Calculated properties

* Ca2Hf7O16 in R-3: DFT (r2SCAN) net magnetic moment 0.00 μB per formula unit
* tetragonal Sr$_2$Cu$_6$P$_5$ in I4/mmm: DFT (r2SCAN) net magnetic moment 0.00 μB per formula unit